First-principles data

[DFT-LDA] ZrSnO4 (Cmmm): volume of the unit cell (Z = 2) = 145.8 Å³
[HSE03] Sr3ScPt4 (P4/mmm): volume of the unit cell = 182.7 Å³, number of atoms in the cell = 8
[DFT (PBEsol)] Na6O2S (P-31m): volume of the unit cell = 181.6 Å³, number of formula units Z = 1, volume per atom = 20.18 Å³
[rev-vdW-DF2] PtAl4Ge (P4/mmm): volume of the unit cell (Z = 1) = 108.7 Å³, volume per atom = 18.12 Å³
[DFT (r2SCAN)] Na2Tl2Pb (P4_12_12): volume of the unit cell (Z = 4) = 598.2 Å³
[DFT (PBE)] V2Cr3CP3 (P63/mcm): volume of the unit cell (18 atoms) = 200.3 Å³
[PBE+D3(BJ)] ZrSeTe (P3m1): volume of the unit cell = 79.38 Å³, number of atoms in the cell = 3, volume per atom = 26.46 Å³
[DFT (r2SCAN)] GaAl2Sb3 (I-4m2): volume of the unit cell (12 atoms) = 352.2 Å³, volume per atom = 29.35 Å³
[DFT (PBEsol)] Ag2CdSiSe4 (Pmn21): volume of the unit cell (16 atoms) = 397.8 Å³, volume per atom = 24.87 Å³
[DFT (PBEsol)] BaSc2Se4 (Cmcm): volume of the unit cell = 698.3 Å³, number of formula units Z = 4
[DFT (r2SCAN)] Sc6MgIr5 (Immm): volume of the unit cell (24 atoms) = 411.1 Å³, volume per atom = 17.13 Å³
[DFT (r2SCAN)] LiNi4H5 (I4/m): volume of the unit cell (20 atoms) = 125.8 Å³